According to r2SCAN+rVV10, Sc2GeI2 (R-3m, No. 166) has a cell volume (hexagonal axes, Z = 3) of 423.4 Å³ and a volume per atom of 28.23 Å³.

According to r2SCAN+rVV10, MoBSe3 (P-3m1, No. 164) has a cell volume (Z = 2) of 188.4 Å³ and a volume per atom of 18.84 Å³.

At the PET-OMAD-S (machine-learned potential) level, K2SeBr6 (Fm-3m, No. 225) shows a unit cell volume (Z = 4) of 1108 Å³ and a volume per atom of 30.78 Å³.

At the GGA-PBEsol level, InTe (Pnnm, No. 58) shows a unit-cell volume (Z = 2) of 116.3 Å³.

According to HSE06, SrGa2O(BO3)2 (R-3c, No. 167) has a unit-cell volume (hexagonal axes) of 1058 Å³, a number of atoms in the cell of 72 and a volume per atom of 14.69 Å³.

At the SevenNet-0 (machine-learned potential) level, α-BiB3O6 (C2) (remark: doubtful: it relaxed to a cell whose proportions differ from the given one's by over 8%) shows a volume of the conventional unit cell of 246.0 Å³ and a number of atoms in the cell of 20.

At the r2SCAN+rVV10 level, Ca7N (C2/m, No. 12) shows a cell volume of 546.1 Å³, a number of atoms in the cell of 16 and a volume per atom of 34.13 Å³.

At the PET-MAD-S 1.6 (machine-learned potential) level, Hf2Mo3SiCN3 (Imm2, No. 44) shows a conventional cell volume of 258.0 Å³, a number of atoms in the cell of 20 and a volume per atom of 12.90 Å³.